Calculated properties

At the PET-OMat-S (machine-learned potential) level, Y3PTe2 [P-3m1] shows a unit cell volume of 162.2 Å³ and a number of atoms in the cell of 6.
According to DFT-r2SCAN, Ag4Fe2Sn2Se7S [Pm] has a unit cell volume (16 atoms) of 413.4 Å³.
According to DFT-r2SCAN, hollandite-type AgMn4O8 has a unit cell volume (26 atoms) of 266.8 Å³.
According to HSE12s, C6HfMoSi4 [Pmm2, no. 25] has a unit cell volume of 137.6 Å³ and a number of atoms in the cell of 12.
According to r2SCAN+rVV10, Co2Ir5RhZr8 [Cm, no. 8] has a unit cell volume (32 atoms) of 564.2 Å³.
At the r2SCAN0 level, BaLa2O5Zn [I4/mcm, no. 140] shows a unit cell volume (Z = 4) of 546.5 Å³.
At the PET-OMat-S (machine-learned potential) level, Ni3Pd3AgBi [Amm2] shows a unit cell volume (Z = 2) of 240.5 Å³.
At the revTPSS level, Ir2Ni3 [I4/mmm, no. 139] shows a unit cell volume of 119.1 Å³, a number of atoms in the cell of 10 and a volume per atom of 11.91 Å³.
According to PBE+D3(BJ), GeMgN2 [P3m1, no. 156] has a unit cell volume (Z = 1) of 48.14 Å³.
At the DFT-r2SCAN level, Na2SnF6 [P42/mnm] shows a unit cell volume (18 atoms) of 256.1 Å³.
At the DFT-r2SCAN level, V3B2 [P4/mbm] shows a unit cell volume of 97.70 Å³ and a number of formula units Z of 2.
According to MACE-MPA-0+D3(BJ) (machine-learned potential), Ag3O6ScY2 [C2/m, no. 12] has a unit cell volume (24 atoms) of 377.5 Å³ and a volume per atom of 15.73 Å³.